First-principles data

Calculations on NaLa2IrO6 [No. 14] with r²SCAN yield a Curie Weiss temperature of 9.5 K.